Calculated properties

formula & space group & method & volume-specific absorption cross-section σ_abs/V of a small sphere in H₂O (400–700 nm) [μm²/μm³] & volume-specific absorption cross-section σ_abs/V of a small sphere in H₂O (700–1350 nm) [μm²/μm³] \\
\hline
Zr₆N₅ & C2/m & r2SCAN & 21 & 3.7 \\
MgHfCu₂ & P4/mmm & r2SCAN & 24 & 5.5 \\
TiCoIrAl & F4̄3m & r2SCAN & 6.4 & 4.6 \\
HoNi₂Si₂ & I4/mmm & r2SCAN & 22 & 7.0 \\
Zr₃Pt₂AuAl₃ & P6̄2m & r2SCAN & 14 & 3.9 \\
TaV₅Pt₂ & P4̄m2 & r2SCAN & 11 & 2.9 \\
Sr₂SnGeN & P2₁/m & r2SCAN+rVV10 & 12 & 4.3 \\
ScIrGe & P-62m & r2SCAN & 15 & 4.5 \\